Ba-La-Mg compound BaLa2Mg3 in P4/mmm by r2SCAN meta-GGA → barium 5p occupation number per atom 6.0, normalized first moment of the occupied Ba 5p projected density of states about EF -14.21 eV, lanthanum 5d occupation number per atom 2.8, normalized first moment of the occupied La 5d projected density of states about EF -1.09 eV, lanthanum 4f occupation number per atom 0.1, normalized first moment of the occupied La 4f projected density of states about EF -0.58 eV
CuSnOS in P4/nmm by r2SCAN+rVV10 → copper 3d occupation number per atom 9.6, normalized first moment of the occupied Cu 3d projected density of states about EF -2.40 eV, tin 5s occupation number per atom 1.5, normalized first moment of the occupied Sn 5s projected density of states about EF -4.79 eV, tin 5p occupation number per atom 1.3, normalized first moment of the occupied Sn 5p projected density of states about EF -3.24 eV
Ti-Cu-Zn compound TiCu4Zn3 in P4/mmm by r2SCAN meta-GGA → titanium 3d occupation number per atom 3.2, normalized first moment of the occupied Ti 3d projected density of states about EF -1.90 eV, copper 3d occupation number per atom 9.8, normalized first moment of the occupied Cu 3d projected density of states about EF -3.46 eV, zinc 3d occupation number per atom 10, normalized first moment of the occupied Zn 3d projected density of states about EF -7.56 eV
CuTi2O2(PO4)2 in P21/c by r2SCAN meta-GGA → copper 3d occupation number per atom 9.2, centre of gravity of the occupied Cu 3d states with respect to the top of the valence band -1.90 eV, titanium 3d occupation number per atom 2.0, centre of gravity of the occupied Ti 3d states with respect to the top of the valence band -3.91 eV, phosphorus 3p occupation number per atom 1.0, centre of gravity of the occupied P 3p states with respect to the top of the valence band -6.07 eV
TlCa2AcTe4 in P2/m by r2SCAN+rVV10 → tellurium 5s occupation number per atom 1.7, centre of gravity of the occupied Te 5s states with respect to the top of the valence band -10.58 eV, tellurium 5p occupation number per atom 4.9, centre of gravity of the occupied Te 5p states with respect to the top of the valence band -2.12 eV
ScMgAu4 in C2/m by r2SCAN meta-GGA → scandium 3d occupation number per atom 1.9, normalized first moment of the occupied Sc 3d projected density of states about EF -2.64 eV, gold 5d occupation number per atom 9.7, normalized first moment of the occupied Au 5d projected density of states about EF -4.71 eV
AcIrBeN in P4/nmm by r2SCAN meta-GGA → actinium 6d occupation number per atom 1.4, normalized first moment of the occupied Ac 6d projected density of states about EF -2.74 eV, actinium 5f occupation number per atom 0.4, normalized first moment of the occupied Ac 5f projected density of states about EF -2.44 eV, iridium 5d occupation number per atom 7.9, normalized first moment of the occupied Ir 5d projected density of states about EF -2.45 eV
Cu1 Mn1 O6 Sb1 in P42nm by r2SCAN+U → copper 3d occupation number per atom 8.9, centre of gravity of the occupied Cu 3d states with respect to the top of the valence band -5.22 eV, manganese 3d occupation number per atom 4.7, centre of gravity of the occupied Mn 3d states with respect to the top of the valence band -4.25 eV, antimony 5s occupation number per atom 0.7, centre of gravity of the occupied Sb 5s states with respect to the top of the valence band -8.45 eV